| Compound | Symmetry | System | Method | Remark | Result |
|---|---|---|---|---|---|
| NdRhGe$_{2}$ | Cmcm | - | DFT-r2SCAN | - | stiffness matrix element C$_{44}$ 42.7 GPa; stiffness matrix element C$_{55}$ 26.1 GPa; stiffness matrix element C$_{66}$ 47.7 GPa |
| TbZn3As3 | P63/mmc | - | DFT-r2SCAN | - | m$_{e}$* 0.48 mₑ |
| BaZrN$_{2}$O$_{8}$ | P$\bar{3}$m1 | - | PBEsol0 | - | min. optical phonon freq. at Γ (imag. as negative) -141.4 cm-1 |
| PbAl$_{2}$S$_{4}$ | I422 | - | vdW-DF2 | - | average volume per atom 25.4 Å^3/atom |
| BaSc$_{3}$S$_{4}$ | R$\bar{3}$m | - | DFT-r2SCAN | - | formation energy per atom -2.12 eV atom⁻¹ |
| Ca$_{2}$NiN$_{2}$ | C2/m | +1% uniaxial strain along [010] | DFT-r2SCAN | - | N(E) within ~0.2 eV of E$_{F}$ 0.243 states/eV per atom |
| Sc$_{2}$CO | R$\bar{3}$m | - | DFT-r2SCAN | - | electric field gradient V$_{zz}$ at O -1.35 ×10²¹ V/m²; electric field gradient asymmetry η at the oxygen nucleus 0.00; unsigned quadrupole coupling constant (QCC) of O 0.834 MHz; highest nuclear quadrupole resonance frequency of oxygen 0.250 MHz |
| PdCu$_{3}$/AlGaN$_{2}$(10$\bar{1}$0) metal-semiconductor junction | - | - | r2SCAN with HSE06 band edges | this method failed its lab check | barrier height Φ$_{Bn}$ 2.13 eV; barrier height Φ$_{Bp}$ 2.05 eV |
| CsTlPaBr$_{6}$ | P$\bar{3}$1c | - | r2SCAN+rVV10 | - | m$_{e}$* 11.00 mₑ |
| Cu$_{2}$Pt$_{3}$O$_{8}$ | C2/m | - | r2SCAN+U | - | convex hull distance ΔE$_{hull}$ 79 meV atom⁻¹; ρ 9.43 g cm⁻³; spin-orbit-corrected formation energy per atom -0.694 eV atom⁻¹ |
| Sr$_{3}$ZnON$_{2}$ | P4/mmm | - | DFT-r2SCAN | - | electric field gradient V$_{zz}$ at Zn -20.5 ×10²¹ V/m²; electric field gradient asymmetry η at the zinc nucleus 0.00; unsigned quadrupole coupling constant (QCC) of Zn 60.4 MHz; highest nuclear quadrupole resonance frequency of zinc 18.1 MHz; electric field gradient V$_{zz}$ at O -2.20 ×10²¹ V/m²; electric field gradient asymmetry η at the oxygen nucleus 0.00 |
| TaPtAl | F-43m | - | DFT-r2SCAN | without LO-TO splitting | highest-frequency Γ mode without LO–TO splitting 290 cm-1 |